{"compound": "HfS3", "space_group": "P21/m", "system": "600 K", "method": "r²SCAN+rVV10", "median speed of the phonons responsible for heat conduction along the easiest heat-flow direction [km s⁻¹]": 2.5, "median phonon lifetime (heat-carrying modes, κ_max direction) [ps]": 14}
{"compound": "Ba2SiO4", "space_group": "Fddd", "method": "DFT-HSE06", "calculated electronic band gap [eV]": 5.60}
{"compound": "Cr4Mn3", "space_group": "I4/mmm", "method": "DFT-r2SCAN", "bulk modulus B [GPa]": 92}
{"compound": "ZrOTe", "space_group": "P4/nmm", "method": "DFT-r2SCAN", "average volume per atom [Å3/atom]": 20.7}
{"compound": "PuRuB2", "space_group": "Pnma", "method": "DFT-r2SCAN", "B NQCC (absolute value) [MHz]": 0.354, "highest ν_NQR(B) [MHz]": 0.184}
{"compound": "Cu4Au2Al", "space_group": "I4/mmm", "method": "DFT-r2SCAN", "average Bader charge of Cu [e]": 0.05, "average Bader charge of Au [e]": -1.02, "average Bader charge of Al [e]": 1.82}
{"compound": "LiGaOS", "space_group": "Pmc21", "method": "DFT-r2SCAN", "electron DOS mass mde [m₀]": 0.34, "effective DOS Nc (T = 300 K) [per cm³]": 4.9e+18, "energy separation to the next conduction band [eV]": 1.57, "hole effective mass [m₀]": 1.3, "density of states effective mass of holes [m₀]": 2.2, "valence band effective density of states Nv at 300 K [per cm³]": 8e+19}
{"compound": "Be4SiC3", "space_group": "P-4m2", "method": "DFT-r2SCAN", "reflectivity at 58.4 nm (TDDFT) [%]": 41.9, "reflectivity at 30.4 nm (TDDFT) [%]": 0.84, "TDDFT absorption depth at 58.4 nm [nm]": 9.2, "TDDFT absorption depth at 30.4 nm [nm]": 57.8}
{"compound": "BaLa2Pt9", "space_group": "R-3m", "method": "DFT-r2SCAN", "number of 5d electrons per platinum atom in filled states": 9.0, "mean energy of the filled platinum 5d states measured from the Fermi level [eV]": -3.28}
{"compound": "La4SbPTe2", "space_group": "P2/m", "method": "r²SCAN+rVV10", "mean energy of the filled tellurium 5p states measured from the Fermi level [eV]": -3.63}
{"compound": "Ba2SrSeO6", "space_group": "Fm-3m", "system": "F substitutional on O, in the growth limit that most favours this defect", "method": "r²SCAN with HSE06 band edges", "ΔHf (EF = E_VBM + Eg/2) [eV]": 1.50}
{"compound": "Rb2TiClBr5", "space_group": "I4mm", "method": "DFT-PBEsol", "remark": "doubtful", "CBM effective mass [m₀]": 1.64}
{"compound": "Bi2GeO5", "space_group": "C2/c", "method": "DFT-r2SCAN", "high-frequency dielectric constant": 4.79, "ionic part of the relative permittivity": 35.3, "n": 2.19, "Δn": 0.064, "sub-gap reflectivity R": 0.139, "αe [Å³ per formula unit]": 16.8}
{"compound": "Ba2CdSe2F2", "space_group": "P-4m2", "method": "DFT-r2SCAN", "formation energy [eV per atom]": -2.71}
{"compound": "La2Mg4PdPt", "space_group": "Amm2", "method": "DFT-r2SCAN", "intensity reflection coefficient at 450 nm [%]": 56, "intensity reflection coefficient at 550 nm [%]": 62, "intensity reflection coefficient at 633 nm [%]": 62, "intensity reflection coefficient at 650 nm [%]": 62}
{"compound": "LaY3Sb4", "space_group": "Cmmm", "method": "r²SCAN+rVV10", "bulk modulus B [GPa]": 63}
{"compound": "GdCuW2O8", "space_group": "P-1", "method": "DFT-r2SCAN", "magnitude of the Gd spin magnetic moment with spin-orbit coupling [Bohr magnetons]": 6.83, "net spin moment μS from a spin-orbit calculation [μB per formula unit]": 6.97}
{"compound": "Zr2Cu2SiGeP2", "space_group": "P21/m", "system": "2:2 superlattice", "method": "DFT-r2SCAN", "electronic density of states near the Fermi level (within about 0.4 eV) [states/eV per atom]": 0.172}
{"compound": "C12H8Eu2N4O14", "space_group": "C2/c", "method": "r²SCAN+rVV10", "site-resolved magnetic moment (Eu) [Bohr magnetons]": 5.97}
{"compound": "PbSeO3", "space_group": "P21/m", "system": "holes", "method": "HSE06 + spin-orbit coupling", "maximum power factor divided by relaxation time at 300 K [×10¹⁰ W/(m K² s)]": 7.8, "maximum power factor divided by relaxation time at 600 K [×10¹⁰ W/(m K² s)]": 19, "maximum power factor divided by relaxation time at 900 K [×10¹⁰ W/(m K² s)]": 31}
{"compound": "IrSe2F", "space_group": "C2/m", "method": "DFT-r2SCAN", "me* at 14° from [101] [m₀]": 0.29, "effective electron mass in the b direction [m₀]": 0.33, "me* at 5° from [10−1] [m₀]": 1.0}
{"compound": "S", "space_group": "P3221", "method": "r²SCAN+D3(BJ)", "frequency of the lowest Γ-point optical mode (negative values denote imaginary frequencies) [1/cm]": 22.72}
{"compound": "PdF2", "space_group": "Pa-3", "system": "at 300 K", "method": "DFT-r2SCAN", "median mean free path of heat-carrying phonons [nm]": 29, "κ-weighted median phonon speed [km s⁻¹]": 2.2, "thermal-conductivity-weighted median phonon lifetime [ps]": 12}
{"compound": "amorphous Ge2In2O7 on GaN", "method": "DFT-r2SCAN", "remark": "a learned potential made the glass", "dielectric layer mass density [g/cm3]": 5.299, "ε_inf (insulator)": 3.501}